Computed values

According to WC, AlInPAs (Pmm2) has a unit cell volume of 97.12 Å³, a number of formula units Z of 1 and a volume per atom of 24.28 Å³.
According to DFT (r2SCAN), AlY<sub>4</sub>As<sub>5</sub> (I4/m) has a unit cell volume of 472.7 Å³ and a number of formula units Z of 2.
According to DFT (r2SCAN), SrB<sub>4</sub>O<sub>7</sub> (C2) has a unit cell volume (24 atoms) of 202.8 Å³ and a volume per atom of 8.450 Å³.
According to DFT-PBEsol, Hg<sub>2</sub>SSe (R3m) has a unit cell volume (hexagonal axes, 12 atoms) of 326.8 Å³ and a volume per atom of 27.23 Å³.
According to DFT-PBEsol, CaLi<sub>4</sub>N<sub>2</sub> (R-3m) has a unit cell volume (hexagonal axes) of 252.9 Å³ and a number of formula units Z of 3.
At the MACE-MPA-0 (machine-learned potential) level, Ga<sub>3</sub>Li (Pm-3m) shows a unit cell volume of 67.90 Å³ and a number of formula units Z of 1.
At the PET-MAD-S 1.6 (machine-learned potential) level, B2NP (P3m1) shows a unit cell volume of 35.24 Å³ and a number of formula units Z of 1.
At the DFT-PBEsol level, IrCu (P4/mmm) shows a unit cell volume (Z = 1) of 25.81 Å³.
According to OFR2, Ti<sub>3</sub>C<sub>2</sub> (P-3m1) has a unit cell volume (Z = 1) of 59.72 Å³ and a volume per atom of 11.94 Å³.
According to Stillinger-Weber (force field), orthorhombic Cd4SSeTe2 (Pmm2) has a unit cell volume (8 atoms) of 239.4 Å³.
According to DFT-PBE, α-Al<sub>2</sub>S<sub>3</sub> has a unit cell volume of 658.6 Å³ and a number of atoms in the cell of 30.
At the vdW-DF-cx level, MoNi2Zn (P4/mmm) shows a unit cell volume of 48.37 Å³ and a number of formula units Z of 1.
At the hybrid DFT (HSE06) level, Y<sub>3</sub>GeC (Pm-3m) shows a unit cell volume of 110.7 Å³ and a number of formula units Z of 1.
At the DFT (r2SCAN) level, ScRhCuMg (F-43m) shows a unit cell volume of 253.8 Å³, a number of formula units Z of 4 and a volume per atom of 15.86 Å³.
At the DFT (r2SCAN) level, AlW<sub>2</sub> (I4/mmm) shows a unit cell volume (6 atoms) of 93.30 Å³ and a volume per atom of 15.55 Å³.
At the WC level, NbZrSi<sub>2</sub>As<sub>2</sub> (P4mm) shows a unit cell volume of 100.7 Å³ and a number of atoms in the cell of 6.
According to DFT (r2SCAN), Heusler GaTaNi<sub>2</sub> has a unit cell volume of 207.7 Å³ and a number of formula units Z of 4.
According to DFT (r2SCAN), MoLaCa<sub>2</sub>O<sub>5</sub>N (P2<sub>1</sub>) has a unit cell volume (20 atoms) of 270.0 Å³.
At the DFT (r2SCAN) level, Cs3Ba2Pa3O11 (P4/mmm) shows a unit cell volume (19 atoms) of 364.2 Å³ and a volume per atom of 19.17 Å³.
At the r²SCAN+rVV10 level, SbIO<sub>6</sub> (R3) shows a unit cell volume (hexagonal axes) of 330.5 Å³ and a number of formula units Z of 3.
According to hybrid DFT (HSE06), Sn<sub>2</sub>HgPtSc<sub>2</sub> (R3m) has a unit cell volume (hexagonal axes) of 410.6 Å³, a number of atoms in the cell of 18 and a volume per atom of 22.81 Å³.
According to PET-OMat-S (machine-learned potential), PbNi<sub>2</sub>LaSi (I4mm) has a unit cell volume (10 atoms) of 193.2 Å³.
According to DFT (r2SCAN), InScMgS<sub>4</sub> (Imma) has a unit cell volume of 611.7 Å³ and a number of atoms in the cell of 28.
According to DFT-PBEsol, La<sub>2</sub>Sb (I4/mmm) has a unit cell volume (12 atoms) of 376.5 Å³.
According to DFT (r2SCAN), AgPrAs<sub>2</sub> (Pnma) has a unit cell volume (Z = 4) of 356.6 Å³.
At the DFT (LDA) level, L10 FePd (P4/mmm) shows a unit cell volume (2 atoms) of 25.50 Å³ and a volume per atom of 12.75 Å³.
At the DFT (r2SCAN) level, Hf4Zr2CN5 (Cm) shows a unit cell volume (Z = 2) of 284.3 Å³.
At the r²SCAN+rVV10 level, Zn<sub>4</sub>BaSe<sub>5</sub> (P-4m2) shows a unit cell volume of 240.1 Å³ and a number of atoms in the cell of 10.
At the DFT-PBEsol level, Pd<sub>2</sub>YSi<sub>2</sub> (I4/mmm) shows a unit cell volume of 166.2 Å³, a number of formula units Z of 2 and a volume per atom of 16.62 Å³.
According to DFT (r2SCAN), VCo3 (Pm-3m) has a unit cell volume of 42.00 Å³, a number of formula units Z of 1 and a volume per atom of 10.50 Å³.
At the DFT (r2SCAN) level, MgHfRuIr (F-43m) shows a unit cell volume (Z = 4) of 254.1 Å³.
According to optB86b-vdW, SnAgCuBeTe<sub>4</sub> (I-4) has a unit cell volume of 457.1 Å³ and a number of atoms in the cell of 16.